Computed values

Crystal	Symmetry	Method	Result
Al6Si5	R-3c	MACE-MPA-0 (machine-learned potential)	volume of the conventional unit cell (hexagonal axes) 1273 Å³; number of atoms in the cell 66
CdEr2S4	Fd-3m	r2SCAN+rVV10	unit cell volume 1371 Å³; number of formula units Z 8
spinel diiron nickel tetraoxide	Fd-3m	r2SCAN+U	unit cell volume (56 atoms) 602.6 Å³
ordered Ge0.125Si0.875	R3m	GFN1-xTB (tight binding)	cell volume (hexagonal axes, 24 atoms) 533.7 Å³
BrILu2S2	Pmm2	HSE06+D3(BJ)	cell volume V 172.0 Å³; number of formula units Z 1
BiPb31Te32	Pm-3m	r2SCAN+rVV10	volume of the unit cell 2186 Å³; number of atoms in the cell 64; volume per atom 34.15 Å³
MnOCl	Pmmn	r2SCAN+rVV10	cell volume 96.24 Å³; number of atoms in the cell 6; volume per atom 16.04 Å³
ordered MgHf0.5Ti0.5O3	Fm-3m	PBE	unit cell volume 494.6 Å³; number of atoms in the cell 40